We ran r2SCAN with HSE06 band edges on RuO2 on diamond(001) (remark: this method failed its lab check) and found that its electron barrier is 3.45 eV and its hole barrier is 1.85 eV.

We ran r2SCAN+rVV10 with HSE06 band edges on monolayer α-In2Se3 (octahedral In down) on Ir(100) (remark: the sheet didn't stay whole; this method failed a lab check: a barrier's change between two contacts, against spectra) and found that its electron barrier is -0.240 eV and its hole barrier is 1.78 eV.

We ran r2SCAN+rVV10 with HSE06 band edges on body-centered tetragonal In(101)/rhombohedral SnSb2Te4(0001) (remark: this method failed a lab check: a barrier's change between two metals on one substrate) and found that its electron barrier is -0.287 eV and its hole barrier is 0.505 eV.

When cubic Sr3SnO(100)/chalcopyrite MgGeAs2(100) is calculated with r2SCAN+rVV10 with HSE06 band edges (remark: this method failed a lab check: a barrier's change between two metals on one substrate), the electron barrier is 0.656 eV and the hole barrier is 0.857 eV.

We ran r2SCAN+rVV10 with HSE06 band edges on W(110) deposited on C(110) (diamond structure) and found that its electron barrier is 4.11 eV.

We ran r2SCAN+rVV10 with HSE06 band edges on C2/c Ta6S(001) on Im-3 CoSb3(110) (remark: this method failed a lab check: a barrier's change between two metals on one substrate) and found that its electron barrier is 0.55 eV and its hole barrier is 0.25 eV.

When Fd-3m Ti2C(100) on F-43m AlSb(100) is calculated with r2SCAN+rVV10 with HSE06 band edges (remark: this method failed a lab check: a barrier's change between two metals on one substrate), the electron barrier is 0.808 eV and the hole barrier is 0.746 eV.

We ran r2SCAN+rVV10 with HSE06 band edges on cubic ThN(110)/β-BaB2O4(11-20) (remark: this method failed a lab check: a barrier's change between two metals on one substrate) and found that its electron barrier is 1.13 eV and its hole barrier is 5.60 eV.

We ran r2SCAN+rVV10 with HSE06 band edges on hexagonal Ti(0001)/4H SiC(0001)B, coincidence cell 4 (remark: this method failed a lab check: a barrier's change between two metals on one substrate) and found that its electron barrier is 1.05 eV and its hole barrier is 2.09 eV.

We ran r2SCAN+rVV10 with HSE06 band edges on P6/mmm SrPd5(10-10) on I4/mmm Sr4As2O(110) (remark: this method failed a lab check: a barrier's change between two metals on one substrate) and found that its electron barrier is 1.11 eV and its hole barrier is 0.63 eV.

We ran r2SCAN with HSE06 band edges on ZrPd3 on Si(110) (remark: this method failed its lab check) and found that its electron barrier is 0.53 eV and its hole barrier is 0.58 eV.

We ran r2SCAN+rVV10 with HSE06 band edges on P42/mnm Ti2N(111) on F-43m CdS(110) (remark: this method failed a lab check: a barrier's change between two metals on one substrate) and found that its electron barrier is -0.0715 eV and its hole barrier is 2.18 eV.

We ran r2SCAN+rVV10 with HSE06 band edges on tetragonal Ta5Si3(110)/zinc-blende ZnTe(110) (remark: this method failed a lab check: a barrier's change between two metals on one substrate) and found that its electron barrier is 0.98 eV and its hole barrier is 1.05 eV.

When rhombohedral Y2C(10-14)/cubic La2Hf2O7(110) is calculated with r2SCAN+rVV10 with HSE06 band edges (remark: this method failed a lab check: a barrier's change between two metals on one substrate), the electron barrier is 1.44 eV and the hole barrier is 4.46 eV.

When the interface between TiPdGe and H-terminated diamond(111) is calculated with r2SCAN with HSE06 band edges (remark: this method failed its lab check), the electron barrier is 4.77 eV and the hole barrier is 0.53 eV.

When tetragonal Zr2Ni(101)/hexagonal MoS2(0001) is calculated with r2SCAN+rVV10 with HSE06 band edges (remark: this method failed a lab check: a barrier's change between two metals on one substrate), the electron barrier is 0.615 eV and the hole barrier is 0.831 eV.

We ran r2SCAN+rVV10 with HSE06 band edges on fluorite-type NiSi2(111)/cubic ScN(100) (remark: this method failed a lab check: a barrier's change between two metals on one substrate) and found that its electron barrier is -0.16 eV and its hole barrier is 1.08 eV.

When the interface between ScAl3 and InAlP2(110) is calculated with r2SCAN with HSE06 band edges (remark: this method failed its lab check), the electron barrier is 0.77 eV and the hole barrier is 1.46 eV.

We ran r2SCAN with HSE06 band edges on Hf on BeTe(110) (remark: this method failed a lab check: a barrier's change between two contacts on one III–V crystal; this method failed a lab check: a barrier's change between two nitrides or other such compounds on Si or Ge) and found that its electron barrier is 1.43 eV and its hole barrier is 0.983 eV.

We ran r2SCAN+rVV10 with HSE06 band edges on orthorhombic Cu2GeTe3(121)/orthorhombic LaGaO3(110) (remark: this method failed a lab check: a barrier's change between two metals on one substrate) and found that its electron barrier is 1.32 eV and its hole barrier is 4.19 eV.

When a Ti3C2Cl2 contact to 1L MoTe2 is calculated with r2SCAN+rVV10 with HSE06 band edges (remark: this method failed a lab check: a barrier's change between two contacts, against spectra), the electron barrier is 0.881 eV and the hole barrier is 0.495 eV.

We ran r2SCAN+rVV10 with HSE06 band edges on cubic V3Si(100)/orthorhombic Ba2ZnBi2(010) (remark: this method failed a lab check: a barrier's change between two metals on one substrate) and found that its electron barrier is 0.12 eV and its hole barrier is -0.09 eV.

We ran r2SCAN+rVV10 with HSE06 band edges on tetragonal SrGa4(101)/orthorhombic K2PtS2(011) (remark: this method failed a lab check: a barrier's change between two metals on one substrate) and found that its electron barrier is 0.53 eV and its hole barrier is 1.88 eV.

We ran r2SCAN with HSE06 band edges on the interface between ZrSi2 and AlN(000-1) (remark: this method failed its lab check) and found that its electron barrier is 2.38 eV and its hole barrier is 3.22 eV.

When Cu(111) deposited on TiO2(101) (rutile structure) is calculated with r2SCAN+rVV10 with HSE06 band edges, the electron barrier is 0.48 eV.

We ran r2SCAN with HSE06 band edges on the interface between Pt2Ge and ZnO(000-1) (remark: this method failed its lab check) and found that its electron barrier is 0.30 eV and its hole barrier is 2.20 eV.

We ran r2SCAN+rVV10 with HSE06 band edges on Im-3m Ta(110) on P63/mmc WS2(0001) (remark: this method failed a lab check: a barrier's change between two metals on one substrate) and found that its electron barrier is 0.702 eV and its hole barrier is 0.802 eV.

We ran r2SCAN with HSE06 band edges on the interface between VB2 and c-BN(110) (remark: this method failed its lab check) and found that its electron barrier is 3.11 eV and its hole barrier is 2.68 eV.

When the interface between Nb and ZnTe(001) is calculated with r2SCAN with HSE06 band edges (remark: this method failed a lab check: a barrier's change between two contacts on one III–V crystal; this method failed a lab check: a barrier's change between two nitrides or other such compounds on Si or Ge), the electron barrier is 1.25 eV and the hole barrier is 0.71 eV.

We ran r2SCAN+rVV10 with HSE06 band edges on W(110) deposited on YOF(0001) (rhombohedral oxyfluoride structure) and found that its electron barrier is 2.77 eV.

We ran r2SCAN+rVV10 with HSE06 band edges on tetragonal ZrAl3(001)/tetragonal Cu2CdSnS4(001) (remark: this method failed a lab check: a barrier's change between two metals on one substrate) and found that its electron barrier is -0.10 eV and its hole barrier is 1.17 eV.

We ran r2SCAN with hybrid band edges on a film of a-Si0.8P0.2O2.1 on 1L MoSe2 (remark: a learned potential made the glass; this method failed its lab check) and found that its electron barrier is 2.487 eV and its hole barrier is 4.941 eV.